Computed values

Compound & Symmetry & Functional & Transverse speed of sound in a polycrystal [km/s] & Elastic Debye temperature [K] \\
\hline
ordered ZnTe0.5S0.5 & P-4m2 & GGA-PBEsol & 2.325 & 270.7 \\
zinc-blende GeC & F-43m & PET-OMAD-S (machine-learned potential) & 4.893 & 703.6 \\
ordered Na1.75Li0.25Se & P-43m & PET-OMAD-S (machine-learned potential) & 2.279 & 258.1 \\
ordered Sr0.5Ca0.5 & P4/mmm & PET-OMAD-S (machine-learned potential) & 1.803 & 167.0 \\